Calculated properties

When AgCl [P6$_3$/mmc] is calculated with PBEsol+D3(BJ), the lowest optical phonon frequency at Γ (imaginary shown as negative) is -45.26 cm-1.
When GeMg$_4$O$_8$Si [P3m1] is calculated with DFT (r2SCAN), the lowest optical phonon frequency at Γ (imaginary shown as negative) is 141.8 cm-1, the one-third of the trace of the high-frequency dielectric tensor is 2.841, the n$_∞$ (orientational average) is 1.686 and the birefringence Δn (n$_e$ − n$_o$) is 0.044.
When Cd$_4$Fe$_3$Ru [P4/mmm] is calculated with PET-OMat-S (machine-learned potential), the lowest optical phonon frequency at Γ (imaginary shown as negative) is 64.68 cm-1.
We ran rigid-ion Morse (force field) on alpha-quartz GeO$_2$ ((0001) in-plane biaxial strain of +3%, no out-of-plane cell relaxation) (remark: doubtful) and found that its lowest optical phonon frequency at Γ (imaginary shown as negative) is 70.39 cm-1.
We ran DFT-PBEsol on CuInNb$_4$ [I422] and found that its lowest optical phonon frequency at Γ (imaginary shown as negative) is 73.79 cm-1.
We ran DFT-PBEsol on BiCoS [Pmn2$_1$] ((010) in-plane biaxial strain of +2.25%, no out-of-plane cell relaxation) and found that its lowest optical phonon frequency at Γ (imaginary shown as negative) is 79.40 cm-1.
We ran rVV10 on S$_4$Se$_2$V$_2$Zr [P-3m1] (-2.25% (0001) biaxial strain) and found that its lowest optical phonon frequency at Γ (imaginary shown as negative) is 26.82 cm-1.
We ran PET-OMAD-S (machine-learned potential) on Ta2Co [I4/mcm] (-2% biaxial strain in the (110) plane) and found that its lowest optical phonon frequency at Γ (imaginary shown as negative) is 94.13 cm-1.
When AuBaGaLa [F-43m] is calculated with DFT-PBEsol, the lowest optical phonon frequency at Γ (imaginary shown as negative) is 50.04 cm-1.
When LaLuO3 [Pnma] (-2% uniaxial strain along [100]) is calculated with DFT (r2SCAN), the lowest optical phonon frequency at Γ (imaginary shown as negative) is 75.00 cm-1, the one-third of the trace of the high-frequency dielectric tensor is 4.367 and the n$_∞$ (orientational average) is 2.090.
When Ga$_2$PdPtV$_2$ [P-6m2] is calculated with DFT-PBEsol (remark: not the ground state; doubtful), the lowest optical phonon frequency at Γ (imaginary shown as negative) is 54.32 cm-1.
When Li$_2$N$_2$Ti [P-3m1] (+2.4% strain applied along the [1-100] axis) is calculated with DFT (r2SCAN), the lowest optical phonon frequency at Γ (imaginary shown as negative) is -48.90 cm-1, the one-third of the trace of the high-frequency dielectric tensor is 8.878 and the n$_∞$ (orientational average) is 2.980.